Computed values

At the r2SCAN meta-GGA level, Y2InSbO7 [Imma] shows a conduction-band effective mass of 0.39 m0.
According to r²SCAN+rVV10, CsSrMnS₄ [P2₁/m, monoclinic] has a conduction-band effective mass of 1.30 m0.
At the SOGGA level, W₃MoS₇Te [P3m1, trigonal] shows a conduction-band effective mass of 0.41 m0.
According to r2SCAN meta-GGA, magnesium oxide [P3m1, trigonal] has a conduction-band effective mass of 0.37 m0.
According to r2SCAN meta-GGA, Mg₃Si₂As₄ [C2/c, monoclinic] has a conduction-band effective mass of 0.25 m0.
According to r²SCAN+D3(BJ), Cu₂SnCl₆ [R3, rhombohedral] has a conduction-band effective mass of 0.51 m0.
At the r2SCAN meta-GGA level, Sn₂Pb₃Se₂Te₃ [Imm2, orthorhombic] shows a conduction-band effective mass of 0.13 m0.
According to r²SCAN+rVV10, Cs₂NpO₂Se₂ [C2/m, monoclinic] has a conduction-band effective mass of 3.40 m0.
According to MS-PBEl, Ti₃Pt₂NiSi₃ [P3m1, trigonal] has a conduction-band effective mass of 1.78 m0.
At the r2SCAN meta-GGA level, K₃AsO₃S [R3c, rhombohedral] shows a conduction-band effective mass of 0.49 m0.
According to r²SCAN+rVV10, C₁₀H₉NO₆Zn [P1̄, triclinic] has a conduction-band effective mass of 4.90 m0.
According to DFT-LDA, YAu₃O₆ [C2/m, monoclinic] has a conduction-band effective mass of 2.19 m0.